tetragonal TiAu$_2$Ga (No. 123)
functional: PBEsol+DMFT
Sommerfeld coefficient: 13.840 mJ/(mol K²)

tetragonal MgPd$_6$In (No. 107)
functional: r2SCAN
energy above hull (E$_{hull}$): 6 meV per atom
crystal binding energy relative to isolated atoms: 4.07 eV atom⁻¹
DOS(E$_F$): 0.76 per eV per atom
band value of the electronic specific heat coefficient: 14.32 mJ/(mol K²)
density: 10.35 g/cm3

rhombohedral Ca$_2$Co$_3$Au (No. 166)
functional: PBEsol+DMFT
Sommerfeld coefficient: 147.36 mJ/(mol K²)

orthorhombic NbSe (niobium monoselenide) (No. 26)
functional: PET-MAD, harmonic, at constant volume, on a structure that the potential relaxed and DFT didn't
constant-volume heat capacity C$_V$ at 298 K (MLIP, harmonic approximation): 46.8 J/(mol K)

α-LAH (LiAlH4)
functional: r2SCAN
phonon entropy S$_{ph}$(50 K): 4.8 J/(mol K)
phonon entropy S$_{ph}$(100 K): 18.6 J/(mol K)
phonon entropy S$_{ph}$(200 K): 48.6 J/(mol K)
phonon entropy S$_{ph}$(298 K): 75.0 J/(mol K)
phonon entropy S$_{ph}$(600 K): 140.4 J/(mol K)
phonon entropy S$_{ph}$(1000 K): 202.2 J/(mol K)
experimental value: standard entropy = 78.74 J/(mol K) (298.15 K)

rhombohedral Ag$_2$Ga$_6$Al (No. 146)
functional: r2SCAN
energy above hull (E$_{hull}$): 119 meV per atom
crystal binding energy relative to isolated atoms: 2.83 eV atom⁻¹
DOS(E$_F$): 0.33 per eV per atom
band value of the electronic specific heat coefficient: 6.93 mJ/(mol K²)
density: 6.77 g/cm3

tetragonal Hf$_4$NiSi (No. 97)
functional: r2SCAN
energy above hull (E$_{hull}$): 54 meV per atom
crystal binding energy relative to isolated atoms: 6.30 eV atom⁻¹
DOS(E$_F$): 0.98 per eV per atom
band value of the electronic specific heat coefficient: 13.86 mJ/(mol K²)
density: 12.14 g/cm3
formation energy E$_f$ calculated with spin–orbit coupling (SOC): -0.513 eV atom⁻¹

tetragonal ThFeSi (No. 129), double counting: fixed, bands: pbesol, kelvin: 600
functional: PBEsol+DMFT at 600 K with a fixed double counting
proportion of states on the magnetic ions at the poorer edge of the DMFT band gap, defined as 0 if the gap is absent or set by a broad band: 0.00 %
electronic heat capacity coefficient by DMFT: 8.7 mJ/(mol K²)

monoclinic Sr$_2$Ca$_3$Zn$_2$ (No. 12)
functional: r2SCAN
energy above hull (E$_{hull}$): 31 meV per atom
crystal binding energy relative to isolated atoms: 1.94 eV atom⁻¹
DOS(E$_F$): 0.73 per eV per atom
band value of the electronic specific heat coefficient: 12.11 mJ/(mol K²)
density: 2.77 g/cm3

orthorhombic TiO(IO$_3$)$_2$ (No. 36)
functional: r2SCAN+rVV10
C$_V$ at 50 K: 36 J/(mol K)
C$_V$ at 100 K: 86 J/(mol K)
C$_V$ at 200 K: 153 J/(mol K)
C$_V$ at 298 K: 189 J/(mol K)
C$_V$ at 600 K: 230 J/(mol K)
C$_V$ at 1000 K: 242 J/(mol K)

a-Si–Zr–O (30 at.% Si, 3.3 at.% Zr and 66.7 at.% O)
functional: r2SCAN+rVV10
remark: a learned potential made the glass; the cells have voids
vibrational contribution to the entropy at 300 K: 1.74 k_B per atom
E$_{ZPE}$: 101 meV per atom

rhombohedral ScNi (No. 166)
functional: PBEsol
isotropically averaged linear thermal expansion coefficient (TEC) at 300 K: 12.05 ppm/°C
overall Grueneisen parameter (T = 300 K): 1.649
C$_P$(T = 300 K): 49.00 J/(mol K)
absolute entropy at 298.15 K: 69.40 J/(mol K)

tetragonal CaRhAsF (No. 129)
functional: PBEsol+DMFT
Sommerfeld coefficient: 6.092 mJ/(mol K²)

trigonal InGaSiF$_6$ (No. 156)
functional: r2SCAN
C$_V$ at 50 K: 76.5 J/(mol K)
C$_V$ at 100 K: 107.1 J/(mol K)
C$_V$ at 200 K: 154.8 J/(mol K)
C$_V$ at 298 K: 181.8 J/(mol K)
C$_V$ at 600 K: 211.5 J/(mol K)
C$_V$ at 1000 K: 219.6 J/(mol K)

tetragonal CaCo$_2$Si$_2$ (No. 139), (100) face, 7.7 Å film
functional: PBEsol+DMFT
Sommerfeld coefficient: 10.165 mJ/(mol K²)

orthorhombic Gd$_2$MnFe$_2$ (No. 71)
functional: PBEsol+DMFT
Sommerfeld coefficient: 23.780 mJ/(mol K²)

α-MoSi2 (I4/mmm)
functional: PET-MAD corrected by r2SCAN, by thermodynamic integration
melting point: 2312 K
latent heat of melting from a potential corrected by density functional theory: 164.7 kJ/mol
ΔV$_{fus}$/V (interatomic potential with DFT correction): 15.5 %
experimental value: melting point = 2253 K (incongruent, dissociates into Mo5Si3)

orthorhombic CaPt$_2$Zn$_5$ (No. 71)
functional: r2SCAN
energy above hull (E$_{hull}$): 77 meV per atom
crystal binding energy relative to isolated atoms: 3.11 eV atom⁻¹
DOS(E$_F$): 0.37 per eV per atom
band value of the electronic specific heat coefficient: 6.88 mJ/(mol K²)
density: 8.91 g/cm3
formation energy E$_f$ calculated with spin–orbit coupling (SOC): -0.488 eV atom⁻¹

gamma′-Ni3Al (Pm-3m)
functional: PBEsol+DMFT
Sommerfeld coefficient: 21.140 mJ/(mol K²)
experimental value: Sommerfeld coefficient = 10.74 ×10⁻⁴ k_B/K per atom for Ni3Al (Cu3Au type, zero field, fit with T^2 ln T spin-fluctuation term, heat capacity)

tetragonal Cs$_3$FeBr$_5$ (No. 140)
functional: r2SCAN+U+rVV10
C$_V$ at 50 K: 152.1 J/(mol K)
C$_V$ at 100 K: 194.4 J/(mol K)
C$_V$ at 200 K: 215.1 J/(mol K)
C$_V$ at 298 K: 219.6 J/(mol K)
C$_V$ at 600 K: 223.2 J/(mol K)
C$_V$ at 1000 K: 224.1 J/(mol K)

TaW2Ti (C2/m)
functional: PBEsol+DMFT
Sommerfeld coefficient: 11.788 mJ/(mol K²)

tetragonal Sr$_4$Pd (No. 139)
functional: r2SCAN+rVV10
energy above hull (E$_{hull}$): 7 meV per atom
crystal binding energy relative to isolated atoms: 2.71 eV atom⁻¹
DOS(E$_F$): 0.72 per eV per atom
band value of the electronic specific heat coefficient: 8.55 mJ/(mol K²)
density: 3.35 g/cm3

Hf4PdAu (P4/mmm)
functional: r2SCAN
energy above hull (E$_{hull}$): 2 meV per atom
crystal binding energy relative to isolated atoms: 5.98 eV atom⁻¹
DOS(E$_F$): 0.63 per eV per atom
band value of the electronic specific heat coefficient: 8.88 mJ/(mol K²)
density: 14.23 g/cm3
formation energy E$_f$ calculated with spin–orbit coupling (SOC): -0.495 eV atom⁻¹

monoclinic La$_3$Ru$_2$In$_3$ (No. 12)
functional: r2SCAN
energy above hull (E$_{hull}$): 0.0 meV per atom
crystal binding energy relative to isolated atoms: 4.49 eV atom⁻¹
DOS(E$_F$): 0.50 per eV per atom
band value of the electronic specific heat coefficient: 9.36 mJ/(mol K²)
density: 7.74 g/cm3